Q: What does GGA-PBEsol give for Be32V2Ta7Mg2C26 [P4/mmm]?
A: The magnetic moment is 0.00 μB per formula unit.